DFT results

SevenNet-0+D3(BJ) (machine-learned potential) predicts that substitutional iodine in Se (selenium) in P3<sub>1</sub>21, trigonal (substituted fraction x = 1/27) has a substitution energy of -0.24 eV.
PET-OMat-S (machine-learned potential) gives silicon-site indium (site 2 of 4) in GeSi<sub>2</sub>C<sub>2</sub>Sn in P3m1, trigonal (substituted fraction x = 1/12) a substitution energy of 1.46 eV.
GGA-PBE predicts that carbon-site boron (site 1 of 2) in ε-tungsten semicarbide (substituted fraction x = 1/9) has a substitution energy of -0.07 eV.
PET-OMAD-S (machine-learned potential) gives titanium-site hafnium in Ti<sub>2</sub>CN in R-3m, rhombohedral (substituted fraction x = 1/14) a substitution energy of 0.21 eV.
PET-MAD-S 1.6 (machine-learned potential) gives indium-site gallium in InSc<sub>3</sub>N<sub>4</sub> in C2/m, monoclinic (substituted fraction x = 1/4) a substitution energy of -0.28 eV.
revPBE+D3(BJ) gives indium-site zinc in SnIn in Pm-3m, cubic (substituted fraction x = 1/16) (remark: doubtful: it includes the strain energy of another functional's geometry) a substitution energy of 0.42 eV.
GGA-PBEsol gives Bi substituting for Sb in GaAlSb2 in P-4m2 (1 in 16) a substitution energy of 0.43 eV.
PET-OMat-S (machine-learned potential) gives Ge substituting for Si in ZrBeSi in P63/mmc (1 in 8) a substitution energy of 0.28 eV.
r²SCAN predicts that sulfur-site chlorine (next to 1 Nb and 2 Ta) in a sheet of NbTa<sub>3</sub>S<sub>8</sub> (substituted fraction x = 1/24) has a substitution energy of -0.74 eV.
LAK gives gold-site silver in A15 AuTi<sub>3</sub> (substituted fraction x = 1/8) (remark: doubtful: it includes the strain energy of another functional's geometry) a substitution energy of 1.82 eV.
GGA-PBE predicts that magnesium-site indium in ZrMgN<sub>2</sub> in R-3m, rhombohedral (substituted fraction x = 1/7) has a substitution energy of 3.01 eV.
GGA-PBE gives silver-site lithium (site 1 of 5) in Sn<sub>2</sub>CuAg<sub>5</sub> in Pm, monoclinic (substituted fraction x = 1/20) (remark: doubtful: it includes the strain energy of another functional's geometry) a substitution energy of -0.79 eV.
PET-OMat-S (machine-learned potential) gives Pd substituting for Co in CoAgAl4 in R-3m (1 in 4) a substitution energy of -0.81 eV.
GGA-PBEsol predicts that lead-site silver in CdPbSe<sub>2</sub> in R-3m, rhombohedral (substituted fraction x = 1/7) (remark: doubtful) has a substitution energy of 1.20 eV.
GGA-PBE gives F substituting for N in TaMoN in P4/nmm (1 in 8) a substitution energy of 1.53 eV.
optB88-vdW predicts that nitrogen-site carbon (site 7 of 8) in In<sub>2</sub>Sc<sub>5</sub>YN<sub>8</sub> in R3m, rhombohedral (substituted fraction x = 1/24) (remark: doubtful: it includes the strain energy of another functional's geometry) has a substitution energy of 3.92 eV.